| Crystal | Symmetry | Method | Result |
|---|---|---|---|
| Ce1 Co1 Li2 O4 | I-42m | r2SCAN+U | ⟨q$_{Bader}$⟩(Li) 0.89 e; ⟨q$_{Bader}$⟩(Ce) 2.30 e; ⟨q$_{Bader}$⟩(Co) 1.33 e; ⟨q$_{Bader}$⟩(O) -1.35 e |
| Ca1 Ir2 K3 O9 | P6$_{3}$/mmc | r²SCAN | ⟨q$_{Bader}$⟩(K) 0.88 e; ⟨q$_{Bader}$⟩(Ca) 1.61 e; ⟨q$_{Bader}$⟩(Ir) 2.31 e; ⟨q$_{Bader}$⟩(O) -0.98 e |
| Cu1 Ni6 Pt12 | R-3 | r²SCAN | ⟨q$_{Bader}$⟩(Ni) 0.46 e; ⟨q$_{Bader}$⟩(Pt) -0.27 e; ⟨q$_{Bader}$⟩(Cu) 0.46 e |
| skippenite (Bi$_{2}$TeSe$_{2}$) | R-3m | r2SCAN+rVV10 | ⟨q$_{Bader}$⟩(Bi) 1.00 e; ⟨q$_{Bader}$⟩(Te) -0.69 e; ⟨q$_{Bader}$⟩(Se) -0.65 e |
| ScInO3 | P63/mmc | r²SCAN | ⟨q$_{Bader}$⟩(Sc) 2.07 e; ⟨q$_{Bader}$⟩(In) 1.96 e; ⟨q$_{Bader}$⟩(O) -1.34 e |
| Fe2Rh3 | C2/m | r²SCAN | ⟨q$_{Bader}$⟩(Fe) 0.56 e; ⟨q$_{Bader}$⟩(Rh) -0.37 e |
| Ba1 Cl9 Cs3 Pb2 | P-3m1 | r2SCAN+rVV10 | ⟨q$_{Bader}$⟩(Cs) 0.90 e; ⟨q$_{Bader}$⟩(Ba) 1.59 e; ⟨q$_{Bader}$⟩(Pb) 1.32 e; ⟨q$_{Bader}$⟩(Cl) -0.77 e |
| MgCdZn2S4 | I-42m | r²SCAN | ⟨q$_{Bader}$⟩(Mg) 1.67 e; ⟨q$_{Bader}$⟩(Cd) 0.92 e; ⟨q$_{Bader}$⟩(Zn) 0.97 e; ⟨q$_{Bader}$⟩(S) -1.13 e |